AgO$_6$ScSi$_2$ (C2/c) by DFT-r2SCAN → hole effective mass m$_h$* at 21° from the (001) normal 2.8 m0, effective mass of holes in a direction inclined at 3° to [10$\bar{1}$] 16 m0, hole effective mass along b 24 m0
BrF$_2$Tl$_3$ (P2$_1$/m) by r2SCAN+rVV10 → hole effective mass m$_h$* at 18° from the (001) normal 1.1 m0, hole effective mass along b 1.7 m0, m$_h$ at 18° to [100] 2.3 m0
Na2CeVO4 (P2/m) by r2SCAN+U → effective mass of holes in a direction inclined at 14° to [10$\bar{1}$] 8.5 m0, hole effective mass along b 14 m0, effective mass of holes in a direction inclined at 11° to [101] 19 m0
CsKRe2O8 (R-3m) by DFT-r2SCAN → ab-plane hole mass 7.9 m0, c-axis hole mass m$_h$,c 3.5 m0